DFT results

| crystal | symmetry | theory | conventional cell volume [Å³] | number of formula units Z |
|---|---|---|---|---|
| HfZrGe2O8 | C2/m | PBE | 272.8 | 2 |